Computed values

crystal & symmetry & method & result \\
\hline
Ba$_{2}$PtAu$_{3}$In$_{4}$ & P-4m2 & r2SCAN meta-GGA & principal EFG component V$_{zz}$ at the Ba site 0.40 ×10²¹ V/m²; electric field gradient asymmetry η at the barium nucleus 0.89; magnitude of e²qQ/h at the Ba site 2.27 MHz; maximum barium nuclear quadrupole resonance (NQR) frequency 1.28 MHz \\
low-temperature phase manganese bismuth & - & r2SCAN meta-GGA & principal EFG component V$_{zz}$ at the Mn site -1.84 ×10²¹ V/m²; electric field gradient asymmetry η at the manganese nucleus 0.00; magnitude of e²qQ/h at the Mn site 14.7 MHz; maximum manganese nuclear quadrupole resonance (NQR) frequency 4.40 MHz; principal EFG component V$_{zz}$ at the Bi site 4.43 ×10²¹ V/m²; electric field gradient asymmetry η at the bismuth nucleus 0.00 \\
NbV$_{5}$Rh$_{2}$ & P-4m2 & r2SCAN meta-GGA & principal EFG component V$_{zz}$ at the Nb site 13.3 ×10²¹ V/m²; electric field gradient asymmetry η at the niobium nucleus 0.00; magnitude of e²qQ/h at the Nb site 103 MHz; maximum niobium nuclear quadrupole resonance (NQR) frequency 17.1 MHz; principal EFG component V$_{zz}$ at the Rh site -0.32 ×10²¹ V/m²; electric field gradient asymmetry η at the rhodium nucleus 0.58 \\
RbTlPbF$_{6}$ & P312 & r2SCAN meta-GGA & principal EFG component V$_{zz}$ at the Rb site 0.94 ×10²¹ V/m²; electric field gradient asymmetry η at the rubidium nucleus 0.00; magnitude of e²qQ/h at the Rb site 3.05 MHz; maximum rubidium nuclear quadrupole resonance (NQR) frequency 1.52 MHz; principal EFG component V$_{zz}$ at the Tl site 9.91 ×10²¹ V/m²; electric field gradient asymmetry η at the thallium nucleus 0.00 \\
Y$_{2}$Pd$_{3}$Ge$_{2}$ & C2/m & r2SCAN meta-GGA & principal EFG component V$_{zz}$ at the Y site 3.63 ×10²¹ V/m²; electric field gradient asymmetry η at the yttrium nucleus 0.50; principal EFG component V$_{zz}$ at the Ge site -5.45 ×10²¹ V/m²; electric field gradient asymmetry η at the germanium nucleus 0.41; magnitude of e²qQ/h at the Ge site 25.8 MHz; maximum germanium nuclear quadrupole resonance (NQR) frequency 4.24 MHz \\
CoIr$_{6}$B$_{3}$ & P2$_{1}$/m & r2SCAN meta-GGA & principal EFG component V$_{zz}$ at the Co site 3.30 ×10²¹ V/m²; electric field gradient asymmetry η at the cobalt nucleus 0.65; magnitude of e²qQ/h at the Co site 33.5 MHz; maximum cobalt nuclear quadrupole resonance (NQR) frequency 6.86 MHz \\
BaPbSn$_{2}$Se$_{4}$ & P2/m & r2SCAN+rVV10 & principal EFG component V$_{zz}$ at the Ba site -2.12 ×10²¹ V/m²; electric field gradient asymmetry η at the barium nucleus 0.56; magnitude of e²qQ/h at the Ba site 12.1 MHz; maximum barium nuclear quadrupole resonance (NQR) frequency 6.36 MHz; principal EFG component V$_{zz}$ at the Pb site -1.82 ×10²¹ V/m²; electric field gradient asymmetry η at the lead nucleus 0.25 \\
Sr$_{2}$Mg$_{3}$Ir$_{2}$ & C2/m & r2SCAN meta-GGA & principal EFG component V$_{zz}$ at the Sr site -7.28 ×10²¹ V/m²; electric field gradient asymmetry η at the strontium nucleus 0.63; magnitude of e²qQ/h at the Sr site 53.7 MHz; maximum strontium nuclear quadrupole resonance (NQR) frequency 8.64 MHz \\
YNb3(PO4)6 & R3 & r2SCAN meta-GGA & principal EFG component V$_{zz}$ at the Y site 3.16 ×10²¹ V/m²; electric field gradient asymmetry η at the yttrium nucleus 0.00 \\
LiSrTeBr & R-3m & r2SCAN+rVV10 & principal EFG component V$_{zz}$ at the Li site 0.00 ×10²¹ V/m²; principal EFG component V$_{zz}$ at the Sr site 1.81 ×10²¹ V/m²; electric field gradient asymmetry η at the strontium nucleus 0.00; magnitude of e²qQ/h at the Sr site 13.4 MHz; maximum strontium nuclear quadrupole resonance (NQR) frequency 2.23 MHz; principal EFG component V$_{zz}$ at the Te site -0.23 ×10²¹ V/m² \\
NH$_{4}$YbP$_{2}$O$_{7}$ & P2$_{1}$/c & r2SCAN meta-GGA & principal EFG component V$_{zz}$ at the N site 0.86 ×10²¹ V/m²; electric field gradient asymmetry η at the nitrogen nucleus 0.82; magnitude of e²qQ/h at the N site 0.427 MHz; maximum nitrogen nuclear quadrupole resonance (NQR) frequency 0.407 MHz \\
MgPd$_{5}$Ag$_{2}$ & I4/mmm & r2SCAN meta-GGA & principal EFG component V$_{zz}$ at the Mg site -0.04 ×10²¹ V/m²; principal EFG component V$_{zz}$ at the Ag site -1.46 ×10²¹ V/m²; electric field gradient asymmetry η at the silver nucleus 0.00 \\
Ti$_{2}$RuB$_{2}$ & P4/mbm & r2SCAN meta-GGA & principal EFG component V$_{zz}$ at the Ti site -1.72 ×10²¹ V/m²; electric field gradient asymmetry η at the titanium nucleus 0.33; magnitude of e²qQ/h at the Ti site 10.3 MHz; maximum titanium nuclear quadrupole resonance (NQR) frequency 2.18 MHz; principal EFG component V$_{zz}$ at the Ru site 11.3 ×10²¹ V/m²; electric field gradient asymmetry η at the ruthenium nucleus 0.00 \\
Sr2RhPdBi2 & Ibam & r2SCAN+rVV10 & principal EFG component V$_{zz}$ at the Pd site 3.07 ×10²¹ V/m²; electric field gradient asymmetry η at the palladium nucleus 0.43; magnitude of e²qQ/h at the Pd site 49.0 MHz; maximum palladium nuclear quadrupole resonance (NQR) frequency 14.2 MHz; principal EFG component V$_{zz}$ at the Bi site 3.52 ×10²¹ V/m²; electric field gradient asymmetry η at the bismuth nucleus 0.70 \\
LiTlTeS3 & Cmcm & r2SCAN meta-GGA & principal EFG component V$_{zz}$ at the Li site -0.06 ×10²¹ V/m²; electric field gradient asymmetry η at the lithium nucleus 0.74; magnitude of e²qQ/h at the Li site 0.062 MHz; maximum lithium nuclear quadrupole resonance (NQR) frequency 0.034 MHz; principal EFG component V$_{zz}$ at the Tl site 6.56 ×10²¹ V/m²; electric field gradient asymmetry η at the thallium nucleus 0.75 \\
Y$_{5}$RuGe$_{2}$ & Pnma & r2SCAN meta-GGA & principal EFG component V$_{zz}$ at the Ru site 13.3 ×10²¹ V/m²; electric field gradient asymmetry η at the ruthenium nucleus 0.25; magnitude of e²qQ/h at the Ru site 148 MHz; maximum ruthenium nuclear quadrupole resonance (NQR) frequency 43.8 MHz; principal EFG component V$_{zz}$ at the Ge site 4.89 ×10²¹ V/m²; electric field gradient asymmetry η at the germanium nucleus 0.38 \\
Fe$_{6}$AlSi & P4/mmm & r2SCAN meta-GGA & principal EFG component V$_{zz}$ at the Al site 0.02 ×10²¹ V/m²; principal EFG component V$_{zz}$ at the Si site -0.03 ×10²¹ V/m² \\
KTbCr$_{2}$O$_{8}$ & P2$_{1}$2$_{1}$2$_{1}$ & r2SCAN meta-GGA & principal EFG component V$_{zz}$ at the K site 1.78 ×10²¹ V/m²; electric field gradient asymmetry η at the potassium nucleus 0.53; magnitude of e²qQ/h at the K site 2.60 MHz; maximum potassium nuclear quadrupole resonance (NQR) frequency 1.36 MHz \\
Ba$_{3}$Sr$_{2}$Ca$_{2}$ & C2/m & r2SCAN meta-GGA & principal EFG component V$_{zz}$ at the Sr site -1.56 ×10²¹ V/m²; electric field gradient asymmetry η at the strontium nucleus 0.39; magnitude of e²qQ/h at the Sr site 11.5 MHz; maximum strontium nuclear quadrupole resonance (NQR) frequency 1.90 MHz; principal EFG component V$_{zz}$ at the Ca site 1.03 ×10²¹ V/m²; electric field gradient asymmetry η at the calcium nucleus 0.08 \\
Sr$_{2}$TiPt$_{4}$Ga$_{3}$ & P-4m2 & r2SCAN meta-GGA & principal EFG component V$_{zz}$ at the Sr site 2.16 ×10²¹ V/m²; electric field gradient asymmetry η at the strontium nucleus 0.33; magnitude of e²qQ/h at the Sr site 16.0 MHz; maximum strontium nuclear quadrupole resonance (NQR) frequency 2.64 MHz; principal EFG component V$_{zz}$ at the Ti site 1.52 ×10²¹ V/m²; electric field gradient asymmetry η at the titanium nucleus 0.00 \\
Sn2TeSe & Pmc21 & r2SCAN+rVV10 & principal EFG component V$_{zz}$ at the Te site -9.60 ×10²¹ V/m²; electric field gradient asymmetry η at the tellurium nucleus 0.68; principal EFG component V$_{zz}$ at the Se site -9.22 ×10²¹ V/m²; electric field gradient asymmetry η at the selenium nucleus 0.22 \\
AgZn2WO6 & C2/m & r2SCAN meta-GGA & principal EFG component V$_{zz}$ at the Ag site -4.43 ×10²¹ V/m²; electric field gradient asymmetry η at the silver nucleus 0.55; principal EFG component V$_{zz}$ at the Zn site -5.93 ×10²¹ V/m²; electric field gradient asymmetry η at the zinc nucleus 0.79; magnitude of e²qQ/h at the Zn site 17.5 MHz; maximum zinc nuclear quadrupole resonance (NQR) frequency 4.79 MHz \\
RbAg2PSeS3 & Cm & r2SCAN meta-GGA & principal EFG component V$_{zz}$ at the Rb site 0.58 ×10²¹ V/m²; electric field gradient asymmetry η at the rubidium nucleus 0.99; magnitude of e²qQ/h at the Rb site 1.87 MHz; maximum rubidium nuclear quadrupole resonance (NQR) frequency 1.08 MHz; principal EFG component V$_{zz}$ at the Ag site 7.57 ×10²¹ V/m²; electric field gradient asymmetry η at the silver nucleus 0.22 \\
Sc$_{5}$GaGe$_{2}$ & I4/mcm & r2SCAN meta-GGA & principal EFG component V$_{zz}$ at the Ga site 0.16 ×10²¹ V/m²; electric field gradient asymmetry η at the gallium nucleus 0.00; magnitude of e²qQ/h at the Ga site 0.649 MHz; maximum gallium nuclear quadrupole resonance (NQR) frequency 0.325 MHz; principal EFG component V$_{zz}$ at the Ge site 6.76 ×10²¹ V/m²; electric field gradient asymmetry η at the germanium nucleus 0.50 \\
ZnCrO(PO4) & C2/c & r2SCAN+U & principal EFG component V$_{zz}$ at the Zn site -13.6 ×10²¹ V/m²; electric field gradient asymmetry η at the zinc nucleus 0.38; magnitude of e²qQ/h at the Zn site 40.0 MHz; maximum zinc nuclear quadrupole resonance (NQR) frequency 11.7 MHz; principal EFG component V$_{zz}$ at the Cr site -10.5 ×10²¹ V/m²; electric field gradient asymmetry η at the chromium nucleus 0.18 \\
Ta$_{2}$NbB$_{4}$ & Immm & r2SCAN meta-GGA & principal EFG component V$_{zz}$ at the Ta site 4.14 ×10²¹ V/m²; electric field gradient asymmetry η at the tantalum nucleus 0.68; magnitude of e²qQ/h at the Ta site 317 MHz; maximum tantalum nuclear quadrupole resonance (NQR) frequency 64.7 MHz; principal EFG component V$_{zz}$ at the Nb site 4.82 ×10²¹ V/m²; electric field gradient asymmetry η at the niobium nucleus 0.82 \\
Y2CoInC & P4/mmm & r2SCAN meta-GGA & principal EFG component V$_{zz}$ at the In site 2.01 ×10²¹ V/m²; electric field gradient asymmetry η at the indium nucleus 0.00; magnitude of e²qQ/h at the In site 37.5 MHz; maximum indium nuclear quadrupole resonance (NQR) frequency 6.26 MHz; principal EFG component V$_{zz}$ at the C site -2.26 ×10²¹ V/m²; electric field gradient asymmetry η at the carbon nucleus 0.00 \\
Ba$_{3}$Al$_{2}$Bi$_{4}$ & C2/c & r2SCAN+rVV10 & principal EFG component V$_{zz}$ at the Al site -0.63 ×10²¹ V/m²; electric field gradient asymmetry η at the aluminum nucleus 0.54; magnitude of e²qQ/h at the Al site 2.23 MHz; maximum aluminum nuclear quadrupole resonance (NQR) frequency 0.636 MHz \\
HgTl$_{2}$Te & R-3m & r2SCAN+rVV10 & principal EFG component V$_{zz}$ at the Tl site 7.52 ×10²¹ V/m²; electric field gradient asymmetry η at the thallium nucleus 0.02; principal EFG component V$_{zz}$ at the Te site -16.2 ×10²¹ V/m²; electric field gradient asymmetry η at the tellurium nucleus 0.01 \\
Sr$_{2}$Au$_{4}$GaGe$_{3}$ & P-4m2 & r2SCAN meta-GGA & principal EFG component V$_{zz}$ at the Sr site 1.56 ×10²¹ V/m²; electric field gradient asymmetry η at the strontium nucleus 0.60; magnitude of e²qQ/h at the Sr site 11.5 MHz; maximum strontium nuclear quadrupole resonance (NQR) frequency 1.86 MHz; principal EFG component V$_{zz}$ at the Ga site -4.58 ×10²¹ V/m²; electric field gradient asymmetry η at the gallium nucleus 0.00 \\
ZnGaAl6 & P4/mmm & r2SCAN meta-GGA & principal EFG component V$_{zz}$ at the Ga site 0.23 ×10²¹ V/m²; electric field gradient asymmetry η at the gallium nucleus 0.00; magnitude of e²qQ/h at the Ga site 0.943 MHz; maximum gallium nuclear quadrupole resonance (NQR) frequency 0.471 MHz \\
SbNSe & P2$_{1}$/c & r2SCAN+rVV10 & principal EFG component V$_{zz}$ at the Sb site -27.7 ×10²¹ V/m²; electric field gradient asymmetry η at the antimony nucleus 0.62; magnitude of e²qQ/h at the Sb site 363 MHz; maximum antimony nuclear quadrupole resonance (NQR) frequency 102 MHz; principal EFG component V$_{zz}$ at the N site -11.4 ×10²¹ V/m²; electric field gradient asymmetry η at the nitrogen nucleus 0.02 \\